Simulation summary

rhombohedral Ga₂Y₂Te (R3̄m) by DFT (r2SCAN) => states at Fermi level with spin-orbit coupling 0.16 per eV per atom
tetragonal Al₄Au₃Sr₂Sb (P4̄m2) by DFT (r2SCAN) => states at Fermi level with spin-orbit coupling 0.41 per eV per atom
Ca5Au4Ge (P4/mmm) by DFT (r2SCAN) => states at Fermi level with spin-orbit coupling 0.57 per eV per atom
monoclinic IrAg₂O₄ (C2/m) by DFT (r2SCAN) => states at Fermi level with spin-orbit coupling 0.52 per eV per atom